Computed values

At the r2SCAN+rVV10 and r2SCAN level, Al2Te5 (space group C2/m) shows a main Raman peak position of 142 cm^-1, an area percentage of the strongest Raman peak of 33, a scattering efficiency of the strongest Raman line of 10000 ×10⁻⁹ per cm per sr, a total Raman scattering efficiency of 31000 ×10⁻⁹ per cm per sr and an average electronic dielectric constant of 10.01.
At the r²SCAN level, the (10-10) facet of Y5Pt3 (space group P63/mcm) (outermost layer YPt, subsurface Y and, on the other side, outermost layer Y, subsurface Y and Pt) shows an average surface energy of 1.18 J m-2 and a mean direction-averaged surface stress (tensile positive) of 0.8 N/m.
According to HSE06+D3, C4H6N2S2Si (space group Pmmn) has an atomic volume of 14 Å3/atom.
At the HSE06 with spin-orbit coupling where it matters, at 300 K level, alpha-quartz-type GaAsO4 (space group P3121) shows a m*_DOS,e (HSE06) of 0.43 m_e.
According to r²SCAN, CaRuIrSi2 (space group I-4m2) has a principal EFG component Vzz at the Ca site of -2.96 ×10²¹ V/m², an electric field gradient asymmetry η at the calcium nucleus of 0.00, a Ca quadrupolar coupling magnitude of 2.92 MHz, a frequency of the uppermost Ca NQR line of 0.625 MHz and an electric field gradient asymmetry η at the ruthenium nucleus of 0.00.
At the vdW-DF2 level, Ca2Zn3O5 (space group R-3m) (remark: doubtful) shows a direction-averaged hole mass mh (harmonic mean) of 0.998 m_e.
According to r2SCAN+U shifted to the HSE06 gap, SrCoF4 (space group Ama2) has a RI (long-wavelength limit) of 1.50, a high-frequency dielectric constant ε∞ of 2.25, a RI at 589 nm of 1.51, an optical anisotropy Δn in the long-wavelength limit of 0.018, a double refraction for 589 nm light of 0.019 and an Abbe value of 74. Experiment gives SrCoF4 (phase not stated) a refractive index of 1.477 (at 589 nm, least principal value).
At the r2SCAN+rVV10 level, monolayer Bi2Se3 on Tl(0001) shows a work of adhesion W_adh for rigid separation of 0.515 J m-2, a monolayer–substrate separation of 2.92 Å, a contact work function of 3.66 eV and a vacuum level shift on adding the 2D layer of 0.898 eV.
At the r2SCAN+rVV10 level, the (116) surface of YPt7Si2 (space group I4/mmm) shows a work function of 5.0 eV.
At the r²SCAN level, ZrIn3 (space group I4/mmm) shows a vibrational contribution to the free energy at 50 K of 21 meV atom⁻¹, a vibrational contribution to the free energy at 100 K of 15 meV atom⁻¹, a vibrational contribution to the free energy at 200 K of -11 meV atom⁻¹, a vibrational contribution to the free energy at 298 K of -48 meV atom⁻¹, a vibrational contribution to the free energy at 600 K of -207 meV atom⁻¹ and a vibrational contribution to the free energy at 1000 K of -477 meV atom⁻¹.
According to PBEsol, Ca4CdPb2 (space group R-3m) has a B0 of 33 GPa.
According to HSE06, Cs2HfF4Br2 (space group C2/m) has a computed band-gap energy of 6.3 eV.
At the r2SCAN+rVV10 level, Ba3Sr2Sb3 (space group P63/mcm) shows a principal EFG component Vzz at the Ba site of -8.20 ×10²¹ V/m², an electric field gradient asymmetry η at the barium nucleus of 0.41, a Ba quadrupolar coupling magnitude of 46.8 MHz, a frequency of the uppermost Ba NQR line of 24.1 MHz, a principal EFG component Vzz at the Sr site of 1.07 ×10²¹ V/m² and an electric field gradient asymmetry η at the strontium nucleus of 0.00.
At the r²SCAN level, LaNi2GaSn (space group P4/nmm) shows a free-carrier plasma energy without interband screening of 4.22 eV, a lowest bare plasma energy over all polarisations of 3.68 eV, a lowest plasmon frequency of 13.60 eV, a plasmonic quality factor −ε1/ε2 at 633 nm of 0.33, a solar-weighted absorptance of an optically thick sample of 42 % and a luminous transmittance T_lum for a 10 nm thin film of 38 %.
According to r²SCAN, the neutral Ti vacancy in Heusler Cu2TiAl (Ti-rich) has an unrelaxed defect formation energy of 1.63 eV and a net moment change of 0.0 μ_B.
At the r2SCAN's bands fitted to HSE06's (with spin-orbit coupling) level, half-Heusler ScPdBi (temperature: 300, bands: hse06, carriers: holes, doping: 19) shows an energy gap Eg of the band structure used, at the HSE06+SOC level of 0.24 eV.